r2SCAN+rVV10 with HSE06 band edges gives a vacant sulfur site in Cu₂CdSnTe₃S (Cm) (in the growth environment that most promotes this defect) (remark: further charges may be stable) a formation energy with the Fermi level at midgap of 1.39 eV.
DFT-r2SCAN gives Ti₆Ir₅Cu (Cmmm) a 3d orbital population per Ti atom (occupied states) of 2.9, an occupied Ti 3d band center relative to the Fermi level of -2.75 eV, a 5d orbital population per Ir atom (occupied states) of 8.0, an occupied Ir 5d band center relative to the Fermi level of -3.76 eV, a 3d orbital population per Cu atom (occupied states) of 9.7 and an occupied Cu 3d band center relative to the Fermi level of -3.50 eV.
DFT-r2SCAN predicts that the (010) face of Eu₃NbO₆ (P2₁/c) (O termination above O and EuO) has a work function of 3.12 eV.
r2SCAN+U gives BaCrF₇ (P2₁/c) an average volume per atom of 14.2 Å³ per atom.
r2SCAN and r2SCAN+rVV10 predicts that CaLaPS (R3m) has a highest LO frequency of the IR-active modes of 324 cm⁻¹.
r2SCAN+U predicts that In₅Np₂Cl₁₂ (C2/m) has a shortest In–Cl bond length of 2.73 Å and a shortest Np–Cl bond length of 2.81 Å.
r2SCAN shifted to the HSE06 gap predicts that YZr₂F₁₁ (Ibam) has a long-wavelength refractive index of 1.50, an electronic part of the relative permittivity (εel) of 2.26, an index of refraction at 589 nm of 1.51, a long-wavelength refractive-index anisotropy of 0.021, an optical birefringence at 589 nm of 0.022 and an Abbe number of 79.
DFT-r2SCAN predicts that Li₂Au₂GaGe (P-6m2) has a 4s orbital population per Ge atom (occupied states) of 1.6, an occupied Ge 4s band center relative to the Fermi level of -8.65 eV, a 4p orbital population per Ge atom (occupied states) of 3.2 and an occupied Ge 4p band center relative to the Fermi level of -3.49 eV.
PET-OMAD-S (machine-learned potential) predicts that PdAu₂Zn₆ (C2/m) has a heat of formation of -0.29 eV per atom.
DFT-r2SCAN predicts that La₄MnGa₁₂ (Im-3m) has a lanthanum electric field gradient (Vzz) of 5.24 ×10²¹ V/m², a lanthanum electric field gradient (EFG) asymmetry parameter of 0.04, a magnitude of CQ(La) of 26.1 MHz and a position of the highest-frequency peak in the lanthanum NQR spectrum of 5.60 MHz.
r2SCAN shifted to the HSE06 gap gives FeN (Pmmn) a calculated absorption edge offset above Eg of 0.26 eV, a direct absorption edge (α = 10 μm⁻¹) of 2.12 eV and a η_max of an ideal 0.5 μm thick solar cell (direct transitions only) of 18.4 %.
DFT-r2SCAN predicts that Ti₃Al₄C₆ (R-3m) has a CIELAB lightness L* of 61, an a* (CIELAB colour) of 3, a color parameter b* of -5 and a chroma (C*ab) of 6.